Computed values

| formula | symmetry | system | theory | result |
|---|---|---|---|---|
| Mg<sub>2</sub>Sn<sub>2</sub>Se<sub>3</sub>Te | Cm | - | r²SCAN | computed band gap E<sub>g</sub> 0.60 eV |
| ZrGeO4 | Cmmm | -1.5% biaxial strain in the (010) plane | revM11 | computed band gap E<sub>g</sub> 9.10 eV |
| Cs<sub>2</sub>RbCrCl<sub>6</sub> | Fm-3m | - | r²SCAN+U+rVV10 | mean Cs Bader volume 40.6 Å^3; mean Rb Bader volume 24.7 Å^3; mean Cr Bader volume 9.0 Å^3; mean Cl Bader volume 32.7 Å^3 |
| La<sub>2</sub>YInO<sub>6</sub> | P2<sub>1</sub>/c | - | r²SCAN | single-axis rms displacement u<sub>rms</sub> (La, 298 K) 0.078 Å; single-axis rms displacement u<sub>rms</sub> (Y, 298 K) 0.066 Å; single-axis rms displacement u<sub>rms</sub> (In, 298 K) 0.063 Å; single-axis rms displacement u<sub>rms</sub> (O, 298 K) 0.095 Å |